LaNi₂Si₂ (space group No. 139) / r²SCAN / r2SCAN resistivity of a square wire of width 8 nm at 300 K, including any spin-orbit correction: 26.8 micro-ohm cm / electron transport relaxation time τtr at 300 K (Drude model, r2SCAN, incl. any SOC correction): 8.6 fs / resistivity due to phonon scattering at 77 K, calculated with Ziman's formula: 4.40 micro-ohm cm / plasma energy ħω_p calculated with r2SCAN, including any SOC shift: 4.64 eV / temperature coefficient of the phonon-limited resistivity at 300 K (r2SCAN, with any spin-orbit correction): 0.363 % per K / ρ_max/ρ_min over directions (r2SCAN, SOC-corrected where applicable): 1.72
NiCu₄Zn₄ (space group No. 139), spin-orbit: if heavy / r²SCAN / r2SCAN resistivity of a square wire of width 8 nm at 300 K, including any spin-orbit correction: 13.2 micro-ohm cm
Mg₃B₅C (space group No. 65) / r²SCAN / r2SCAN resistivity of a square wire of width 8 nm at 300 K, including any spin-orbit correction: 18.5 micro-ohm cm / electron transport relaxation time τtr at 300 K (Drude model, r2SCAN, incl. any SOC correction): 26.2 fs / phonon-limited resistivity at 77 K from the Ziman formula (r2SCAN, including any spin-orbit correction): 0.10 micro-ohm cm / plasma energy ħω_p calculated with r2SCAN, including any SOC shift: 5.37 eV / temperature coefficient of the phonon-limited resistivity at 300 K (r2SCAN, with any spin-orbit correction): 0.672 % per K / ρ_max/ρ_min over directions (r2SCAN, SOC-corrected where applicable): 2.34
Na4Pd2O (space group P4/nmm), spin-orbit: if heavy / r²SCAN / r2SCAN resistivity of a square wire of width 8 nm at 300 K, including any spin-orbit correction: 19.3 micro-ohm cm